CaY2Sn9 (space group P4/mmm) / r2SCAN / imaginary dielectric function ε_2 (interband only) at 3 eV: 11 / imaginary dielectric function ε_2 (interband only) at 5 eV: 6.3
ZnF2 (space group Pbcn) / fully quasi-harmonic phonons in HSE06 (with r2SCAN's k-mesh correction) / directionally averaged coefficient of linear thermal expansion at 300 K from HSE06 within the full quasiharmonic approximation: 12.0 ×10⁻⁶ K⁻¹; vs experiment: ZnF2 (P42/mnm): linear thermal expansion coefficient 9.8 10⁻⁶/K
SrHoAgTe3 (space group P21/m) / r2SCAN+rVV10 (remark: 4f levels left out) / distance to the convex hull: 0.0 meV atom⁻¹ / D_calc: 6.63 g/cm^3 / formation energy per atom including spin-orbit coupling: -1.406 eV atom⁻¹
ordered PuBr1.5Cl0.5 (space group C2/m) / r2SCAN+U / valence band edge splitting ΔE_v between spin channels: 4.27 eV / energy of the other spin channel's band edge above the conduction band minimum: 0.51 eV